ScGe2NbO6 [Amm2] was studied in PET-OMAD-S (machine-learned potential), where its wavenumber of the lowest-lying optical phonon at the Brillouin zone centre (negative if imaginary) equals 92.44 cm^-1, its αV/3 (300 K) equals 3.630 10⁻⁶/K, its average Grüneisen parameter at 300 K equals 0.378, its isobaric heat capacity at 300 K equals 199.5 J/(mol K) and its standard entropy at 298.15 K equals 223.9 J/(mol K).
Within PBEsol+DMFT, RuCu4Au4 [I4/mmm, #139] is found to have a linear specific heat coefficient γ of 24.867 mJ/(mol K²).